formula, space group, method, result, experimental value
MgNi2, "P63/mmc, No. 194", DFT (r2SCAN), magnetisation 0.22 T; spin polarisation at Fermi level -57 %, -
Sc8IrAu2, "C2/m, No. 12", DFT (r2SCAN), magnetisation 0.047 T; spin polarisation at Fermi level 66 %, -
YUPu2N4, "P2/m, No. 10", DFT (r2SCAN), magnetisation 1.00 T; spin polarisation at Fermi level 39 %, -
FeNi2Zn, Pmmm, DFT (r2SCAN), magnetisation 1.02 T; spin polarisation at Fermi level -38 %, -
LiMnF4, "I41md, No. 109", r2SCAN+U, magnetisation 0.70 T, -
Fe2CoGa, F-43m, DFT (r2SCAN), magnetisation 1.59 T; spin polarisation at Fermi level -51 %, "Fe2CoGa (L2_1, Fm-3m): saturation moment per atom = 1.27 μB"
Fe2PdPt3, "Fddd, No. 70", DFT (r2SCAN), magnetisation 1.06 T; spin polarisation at Fermi level -37 %, -
Ba5Pu3O12, "P-62m, No. 189", DFT (r2SCAN), magnetisation 0.33 T; spin polarisation at Fermi level 100 %, -